Simulation summary

r2SCAN+D4 gives trigonal NOP (space group P32) a lowest optical phonon at the zone centre (negative if imaginary) of 170.2 cm⁻¹, a mean electronic relative permittivity of 3.285, a long-wavelength refractive index (mean over directions) of 1.812 and a birefringence (extraordinary less ordinary index) of 0.030.
DFT-PBEsol gives orthorhombic Mg5Y (space group Cmmm) (under +2.4% shear between [001] and [100]) a lowest optical phonon at the zone centre (negative if imaginary) of 138.9 cm⁻¹.
hybrid DFT (HSE06) gives tetragonal Ag2Ga2La (space group I4/mmm) a lowest optical phonon at the zone centre (negative if imaginary) of 55.91 cm⁻¹.
hybrid DFT (HSE06) predicts that orthorhombic titanium orthosilicate (space group Pnc2) has a lowest optical phonon at the zone centre (negative if imaginary) of 183.4 cm⁻¹.
MACE-MPA-0 (machine-learned potential) predicts that Mg2Sc6O (space group Fm-3m) has a lowest optical phonon at the zone centre (negative if imaginary) of 73.74 cm⁻¹.
DFT-PBEsol gives rhombohedral AuLaO2 (space group R-3m) a lowest optical phonon at the zone centre (negative if imaginary) of 82.83 cm⁻¹, a mean electronic relative permittivity of 5.239, a long-wavelength refractive index (mean over directions) of 2.289 and a birefringence (extraordinary less ordinary index) of -0.032.
PET-OMAD-S (machine-learned potential) predicts that tetragonal Mo5NbW2 (space group I4/mmm) has a lowest optical phonon at the zone centre (negative if imaginary) of 136.2 cm⁻¹.
DFT (r2SCAN) predicts that Heusler GaRu2V has a lowest optical phonon at the zone centre (negative if imaginary) of 191.6 cm⁻¹.
MACE-MPA-0 (machine-learned potential) gives InAl3N3As (space group R3m) (+1.5% biaxial strain in the (0001) plane, other dimensions held) a lowest optical phonon at the zone centre (negative if imaginary) of 72.97 cm⁻¹.
rVV10 predicts that tetragonal C4H12I2CuN20 (space group P4nc) has a lowest optical phonon at the zone centre (negative if imaginary) of -25.65 cm⁻¹.
DFT-PBEsol gives trigonal H6K2Sn (space group P-3m1) a lowest optical phonon at the zone centre (negative if imaginary) of 102.7 cm⁻¹.
PET-MAD-S 1.6 (machine-learned potential) predicts that cubic AgAuMgTi (space group F-43m) has a lowest optical phonon at the zone centre (negative if imaginary) of 77.86 cm⁻¹.
DFT-PBEsol gives monoclinic HfNbO7Si2 (space group C2) (at the lattice parameters of HfVSi2O7) a lowest optical phonon at the zone centre (negative if imaginary) of -72.73 cm⁻¹.
DFT (r2SCAN) predicts that rhombohedral CaCu4P2 (space group R-3m) has a lowest optical phonon at the zone centre (negative if imaginary) of 78.70 cm⁻¹.
DFT (r2SCAN) gives orthorhombic ordered RhCd0.5Hg1.5 (space group Cmmm) (+3% uniaxial deformation along [010], cell otherwise fixed) a lowest optical phonon at the zone centre (negative if imaginary) of 43.90 cm⁻¹.
PET-OMat-S (machine-learned potential) predicts that HfAuNiZn (space group F-43m) has a lowest optical phonon at the zone centre (negative if imaginary) of 80.03 cm⁻¹.